C3Ge2Ti (P63mc)
functional: DFT (PBEsol)
lowest zone-center optical phonon frequency (negative if imaginary): 44.13 cm^-1
ε_∞ (isotropic average): 11.64
directionally averaged lattice thermal conductivity κ_L at 300 K: 94.92 W/m·K
lattice thermal conductivity κ_⊥ (normal to c) at 300 K: 118.3 W/m·K
direction-averaged lattice contribution to the thermal conductivity at 300 K with every element isotopically pure: 169.9 W/m·K
static refractive index n(0) averaged over directions: 3.411